Within AM05, a (001) film of CoFe (about 8 Å thick ({110} on the underlying cubic axes), with Mn for the outermost Fe) is found to have a density of states within about 0.2 eV of the Fermi level of 1.968 states/eV per atom, a spin polarisation near the Fermi level of -8.88 % and a largest spin moment on one atom of 2.444 μB. YRbO2 in R-3m, #166 was studied in DD-r²SCANH with spin-orbit coupling, where its excess of the least direct gap over the band gap by DD-r2SCANH equals 0.19 eV.